Calculated properties

orthorhombic Ge₃C₂ (Imm2) | DFT-r2SCAN | unit cell volume (Z = 4) 274.1 Å³
tetragonal Al₃Cr (I4/mmm) | DFT-HSE06 | unit cell volume (Z = 2) 121.8 Å³ | volume per atom 15.22 Å³
tetragonal ZrAu₂CaSe₄ (I4̄m2) | MACE-MPA-0 (machine-learned potential) | unit cell volume 397.6 Å³ | number of atoms in the cell 16
LiSc2SnO (P4/mmm) | DFT-r2SCAN | unit cell volume (5 atoms) 81.15 Å³
In5Te6 (R-3m) | r2SCAN+rVV10 | unit cell volume (hexagonal axes) 1007 Å³ | number of formula units Z 3
Zn4ZrP2As2 (P4/mmm) | DFT-PBEsol | unit cell volume (Z = 1) 173.1 Å³
monoclinic Sn₄MgSe₅ (C2/m) | DFT-HSE06 | unit cell volume 523.5 Å³ | number of atoms in the cell 20
orthorhombic FeCrNb (Amm2) | DFT-r2SCAN | unit cell volume (Z = 8) 329.0 Å³
rhombohedral Mg₂SSe (R3̄m) | DFT-PBEsol | unit cell volume (hexagonal axes) 225.4 Å³ | number of formula units Z 3
hexagonal V₆BaO₁₁ (P6₃/mmc) | vdW-DF2 | unit cell volume 413.6 Å³ | number of atoms in the cell 36
h-BN (P63/mmc) | rev-vdW-DF2 | unit cell volume 35.91 Å³ | number of atoms in the cell 4
orthorhombic ScGdO₃ (Pnma) | DFT-PBEsol | unit cell volume 246.9 Å³ | number of formula units Z 4 | volume per atom 12.35 Å³
Co2N (Pbcn) | DFT-HSE06 | unit cell volume (12 atoms) 104.0 Å³
ScIn2GaN4 (C2/m) | MACE-MPA-0 (machine-learned potential) | unit cell volume 189.5 Å³ | number of formula units Z 2
orthorhombic VZn₂N₃ (Cmc2₁) | DFT-r2SCAN | unit cell volume (Z = 4) 275.0 Å³ | volume per atom 11.46 Å³
hexagonal Hf₆AlN₄ (P6₃/mmc) | DFT-r2SCAN | unit cell volume 309.8 Å³ | number of atoms in the cell 22